Calculated properties

Crystal  Space group  Theory  Conventional cell volume (hexagonal axes) [Å³]  Number of formula units Z  Volume per atom [Å³]
Rb₂AuI  R3m  PET-OMat-S (machine-learned potential)  587.8  3  48.98